Simulation summary

| Crystal | Space group | Case | Theory | Remark | Result |
|---|---|---|---|---|---|
| K2SbF5 | Cmcm, #63 | free carriers (electrons) | r2SCAN + spin-orbit coupling | - | S (600 K, doping 1e+18 cm⁻³) -679 μV/K; S (600 K, doping 1e+19 cm⁻³) -481 μV/K; S (600 K, doping 1e+20 cm⁻³) -289 μV/K; S (600 K, doping 1e+21 cm⁻³) -135 μV/K |
| ordered Mg0.5Zn0.5Se | Pmn2_1, #31 | free carriers (electrons) | HSE06 + spin-orbit coupling | - | S (600 K, doping 1e+18 cm⁻³) -361 μV/K; S (600 K, doping 1e+19 cm⁻³) -176 μV/K; S (600 K, doping 1e+20 cm⁻³) -54 μV/K |
| MgZn2TeO6 | C2/c, #15 | hole carriers | HSE06 + spin-orbit coupling | - | S (600 K, doping 1e+18 cm⁻³) 827 μV/K; S (600 K, doping 1e+19 cm⁻³) 629 μV/K; S (600 K, doping 1e+20 cm⁻³) 431 μV/K; S (600 K, doping 1e+21 cm⁻³) 232 μV/K |
| Ba2AgScO4 | P4/mmm, #123 | free carriers (electrons) | r2SCAN + spin-orbit coupling | - | S (600 K, doping 1e+18 cm⁻³) -708 μV/K; S (600 K, doping 1e+19 cm⁻³) -510 μV/K; S (600 K, doping 1e+20 cm⁻³) -313 μV/K; S (600 K, doping 1e+21 cm⁻³) -126 μV/K |
| LiNb3O8 | P2_1/c, #14 | free carriers (electrons) | r2SCAN + spin-orbit coupling | The electrons are so heavy that they may hop rather than move in bands, which the calculation assumes | S (600 K, doping 1e+18 cm⁻³) -765 μV/K; S (600 K, doping 1e+19 cm⁻³) -567 μV/K; S (600 K, doping 1e+20 cm⁻³) -369 μV/K; S (600 K, doping 1e+21 cm⁻³) -175 μV/K |
| GeTe2 | I-42d, #122 | free carriers (electrons) | r2SCAN + spin-orbit coupling | The undoped crystal's own electrons and holes change the coefficient by 10 μV/K or more up to 10¹⁹ per cm³ at 600 K and up to 10¹⁹ at 900 K, and the second set's often at heavier doping and lower temperature too. Those values hang on the gap, and on giving electrons and holes the same relaxation time. r2SCAN usually makes a gap too narrow. HSE06 gives these bands a gap of 0.61 eV | S (600 K, doping 1e+18 cm⁻³) -97 μV/K; S (600 K, doping 1e+19 cm⁻³) -280 μV/K; S (600 K, doping 1e+20 cm⁻³) -152 μV/K; S (600 K, doping 1e+21 cm⁻³) -51 μV/K |
| LiScS2 | R-3m | holes | r2SCAN + spin-orbit coupling | - | S (600 K, doping 1e+18 cm⁻³) 695 μV/K; S (600 K, doping 1e+19 cm⁻³) 498 μV/K; S (600 K, doping 1e+20 cm⁻³) 304 μV/K; S (600 K, doping 1e+21 cm⁻³) 127 μV/K |
| Cs6OCl4 | R-3c, #167 | free carriers (electrons) | HSE06 + spin-orbit coupling | - | S (600 K, doping 1e+18 cm⁻³) -469 μV/K; S (600 K, doping 1e+19 cm⁻³) -274 μV/K; S (600 K, doping 1e+20 cm⁻³) -107 μV/K |
| TbAgSe2 | I4_1md, #109 | free carriers (electrons) | r2SCAN + spin-orbit coupling | The undoped crystal's own electrons and holes change the coefficient by 10 μV/K or more up to 10¹⁸ per cm³ at 900 K, and the second set's often at heavier doping and lower temperature too. Those values hang on the gap, and on giving electrons and holes the same relaxation time. r2SCAN usually makes a gap too narrow. In the DFT code and without spin-orbit coupling, HSE06 gives these bands a gap of 1.43 eV | S (600 K, doping 1e+18 cm⁻³) -402 μV/K; S (600 K, doping 1e+19 cm⁻³) -215 μV/K; S (600 K, doping 1e+20 cm⁻³) -110 μV/K; S (600 K, doping 1e+21 cm⁻³) -102 μV/K |
| half-Heusler ZrNiGe | F-43m, #216 | free carriers (electrons) | HSE06 + spin-orbit coupling | - | S (600 K, doping 1e+18 cm⁻³) -631 μV/K; S (600 K, doping 1e+19 cm⁻³) -438 μV/K; S (600 K, doping 1e+20 cm⁻³) -244 μV/K; S (600 K, doping 1e+21 cm⁻³) -85 μV/K |
| ordered SrSe0.2S0.8 | C2/m, #12 | hole carriers | r2SCAN + spin-orbit coupling | - | S (600 K, doping 1e+18 cm⁻³) 631 μV/K; S (600 K, doping 1e+19 cm⁻³) 434 μV/K; S (600 K, doping 1e+20 cm⁻³) 246 μV/K; S (600 K, doping 1e+21 cm⁻³) 101 μV/K |
| AgSnSeF | P4/nmm, #129 | hole carriers | r2SCAN + spin-orbit coupling | The undoped crystal's own electrons and holes change the coefficient by 10 μV/K or more up to 10¹⁸ per cm³ at 900 K, and the second set's often at heavier doping and lower temperature too. Those values hang on the gap, and on giving electrons and holes the same relaxation time. r2SCAN usually makes a gap too narrow. HSE06 gives these bands a gap of 1.60 eV | S (600 K, doping 1e+18 cm⁻³) 710 μV/K; S (600 K, doping 1e+19 cm⁻³) 511 μV/K; S (600 K, doping 1e+20 cm⁻³) 313 μV/K; S (600 K, doping 1e+21 cm⁻³) 118 μV/K |
| La2NCl3 | Ibam | holes | r2SCAN + spin-orbit coupling | - | S (600 K, doping 1e+18 cm⁻³) 746 μV/K; S (600 K, doping 1e+19 cm⁻³) 548 μV/K; S (600 K, doping 1e+20 cm⁻³) 353 μV/K; S (600 K, doping 1e+21 cm⁻³) 179 μV/K |
| AuInGeS3 | Cmcm | electrons | HSE06 + spin-orbit coupling | - | S (600 K, doping 1e+18 cm⁻³) -496 μV/K; S (600 K, doping 1e+19 cm⁻³) -306 μV/K; S (600 K, doping 1e+20 cm⁻³) -149 μV/K; S (600 K, doping 1e+21 cm⁻³) -77 μV/K |
| ZrSeS | P3m1 | electrons | r2SCAN + spin-orbit coupling | The undoped crystal's own electrons and holes change the coefficient by 10 μV/K or more up to 10¹⁹ per cm³ at 900 K, and the second set's often at heavier doping and lower temperature too. Those values hang on the gap, and on giving electrons and holes the same relaxation time. r2SCAN usually makes a gap too narrow. HSE06 gives these bands a gap of 1.19 eV | S (600 K, doping 1e+18 cm⁻³) -693 μV/K; S (600 K, doping 1e+19 cm⁻³) -500 μV/K; S (600 K, doping 1e+20 cm⁻³) -306 μV/K; S (600 K, doping 1e+21 cm⁻³) -137 μV/K |
| Ba3In2O6 | I4/mmm, #139 | hole carriers | HSE06 + spin-orbit coupling | - | S (600 K, doping 1e+18 cm⁻³) 641 μV/K; S (600 K, doping 1e+19 cm⁻³) 443 μV/K; S (600 K, doping 1e+20 cm⁻³) 247 μV/K; S (600 K, doping 1e+21 cm⁻³) 73 μV/K |